{"formula": "stannite Cu2HgGeS4", "xc": "MACE-MPA-0 (machine-learned potential)", "lowest zone-centre optic mode frequency (negative when imaginary) [cm⁻¹]": 41.60}
{"formula": "BaTiRhP2", "sg": "I-4m2", "xc": "r2SCAN", "intraband plasma frequency [eV]": 2.79, "square root of the mean-square Fermi velocity [×10⁵ m/s]": 3.95, "ρ0λ product [×10⁻¹⁶ Ω m²]": 25.5, "lowest Drude plasma frequency [eV]": 1.36, "largest principal value of ωp [eV]": 3.28, "figure of merit ρλ along the optimal transport axis [×10⁻¹⁶ Ω m²]": 18.6}